Calculated properties

1. HfPdAgAl (F-43m, no. 216): HISS conventional cell volume (Z = 4) 271.0 Å³, volume per atom 16.94 Å³
2. NiIr2Zn (I-4m2): DFT (r2SCAN) unit cell volume 104.4 Å³, number of atoms in the cell 8, volume per atom 13.05 Å³
3. Y2Cu9O12 (P42/mmc, no. 131): r2SCAN+U unit-cell volume 510.1 Å³, number of formula units Z 2
4. LaMgB12 (P4/mmm, no. 123): DFT (r2SCAN) unit-cell volume (14 atoms) 140.6 Å³, volume per atom 10.04 Å³
5. ordered GaAs0.75P0.25 (P-43m, no. 215): DFT-PBE cell volume V 183.8 Å³, number of atoms in the cell 8
6. GaCuO2 (Cmcm, no. 63): DFT (r2SCAN) volume of the conventional unit cell 175.5 Å³, number of atoms in the cell 16, volume per atom 10.97 Å³
7. half-Heusler MgCuSb: DFT (r2SCAN) unit cell volume (12 atoms) 236.8 Å³, volume per atom 19.73 Å³
8. Nb4C3N (Pm-3m, no. 221): DFT (r2SCAN) unit cell volume (8 atoms) 88.91 Å³, volume per atom 11.11 Å³